First-principles data

Q: What does PBEsol give for the (010) surface of Ga2SSeTe in Cm (7.8 Å film)?
A: The surface IP is 5.6 eV.

Task: estimate the r²SCAN result for Na7Ga2P5 in P21/m.
Answer: shortest P–P bond length 2.29 Å, nearest-neighbour Ga–P distance 2.43 Å and nearest-neighbour Na–P distance 2.79 Å

Q: What does r²SCAN give for tetragonal intermetallic BaCuZnSn$_2$ in I$\bar{4}$m2?
A: The barium 5p occupation number per atom is 6.0, the barium 5p band centre (filled states only, Fermi level at zero) is -13.63 eV, the copper 3d occupation number per atom is 9.8, the copper 3d band centre (filled states only, Fermi level at zero) is -2.87 eV, the zinc 3d occupation number per atom is 10 and the zinc 3d band centre (filled states only, Fermi level at zero) is -7.63 eV.

Q: What does r²SCAN give for monoclinic intermetallic Ca$_3$Fe$_2$Ni$_4$ in C2/m?
A: The EFG tensor eigenvalue V$_{zz}$ for Fe is 7.20 ×10²¹ V/m² and the asymmetry parameter η of the Fe EFG tensor is 0.64.

Q: What does r²SCAN give for rhombohedral intermetallic Hf$_2$V$_3$Cr in R$\bar{3}$m?
A: The hafnium 5d density of states at the Fermi energy per eV per hafnium atom is 1.38, the vanadium 3d density of states at the Fermi energy per eV per vanadium atom is 1.13 and the chromium 3d density of states at the Fermi energy per eV per chromium atom is 0.91.

Q: What does r²SCAN give for monoclinic strontium lead iridium oxide SrPb$_2$IrO$_6$ in P2$_1$/c?
A: The average atomic basin volume of strontium from Bader analysis is 16.5 Å^3, the average atomic basin volume of lead from Bader analysis is 21.2 Å^3, the average atomic basin volume of iridium from Bader analysis is 10.7 Å^3 and the average atomic basin volume of oxygen from Bader analysis is 13.4 Å^3.

Task: estimate the r²SCAN result for monoclinic Al$_3$As$_3$InSb in Pm.
Answer: calculated density 4.371 g/cm^3, average distance from each atom to its closest neighbor 2.502 Å, unit-cell parameter a 6.868 Å, b 4.160 Å, lattice constant c 7.211 Å and lattice parameter β (conventional cell) 90.01 °

Q: What does r2SCAN+rVV10 give for trigonal hafnium tungsten selenide HfWSe$_4$ in P$\bar{3}$m1?
A: The atomic volume is 23 Å³ per atom.

Q: What does PBEsol give for Sr2FeIr4Ge3 in P-4m2 (+1.5% uniaxial strain along [110])?
A: The mean lateral strain ε$_{lat}$ is -0.474 %.

Task: estimate the r²SCAN result for cubic intermetallic Ho$_4$IrIn in F$\bar{4}$3m.
Answer: optical dielectric constant (real part, 633 nm) 1.9 and imaginary part of the dielectric function at 633 nm 14

Task: estimate the r²SCAN result for TaVGeC in P-6m2.
Answer: E$_f$ -0.5 eV per atom

Q: What does r²SCAN give for monoclinic strontium gold silicide Sr$_2$AuSi$_2$ in C2/m?
A: The average Sr Bader charge is 1.38 e, the average Au Bader charge is -1.23 e and the average Si Bader charge is -0.76 e.

Q: What does r2SCAN+SOC give for triclinic K$_4$P$_4$O$_{12}$·2H$_2$O in P$\bar{1}$?
A: The r2SCAN+SOC band gap is 5.95 eV.

Q: What does r2SCAN+rVV10 with HSE06 band edges give for C2/c Ba2ZnO3(010) on Imma Zn2SnO4(001) [spinel (100)]?
A: The hole barrier from Ba$_2$ZnO$_3$ into Zn$_2$SnO$_4$ is 0.827 eV and the electron barrier from Zn$_2$SnO$_4$ into Ba$_2$ZnO$_3$ is 2.48 eV.

Q: What does r²SCAN give for orthorhombic lanthanum copper silicide La$_2$Cu$_3$Si in Fmmm?
A: The atomic volume is 21 Å³ per atom.

Q: What does r2SCAN+rVV10 give for RbK2Bi in Fm-3m?
A: The energy spacing of the two uppermost valence bands is 0.00 eV.